First-principles data

sodium hexatitanate (space group No. 12)
functional: DFT (r2SCAN)
magnetic moment: 0.00 μB per atom